Calculated properties

| formula | symmetry | case | method | magnetic moment per atom [μB per atom] |
|---|---|---|---|---|
| Ti2SiCrC4 | P3m1 | on the lattice of Ti2SiMoC4 | DFT-PBEsol | 0.23 |
| Zn$_{3}$Mn$_{9}$O$_{16}$ | P$\bar{4}$m2, #115 | - | r2SCAN+U | 0.18 |
| MnFeOTe | P21/m | - | DFT (r2SCAN) | 0.30 |
| Mn$_{3}$Cr$_{3}$O$_{8}$ | C2/m, #12 | - | r2SCAN+U | 0.21 |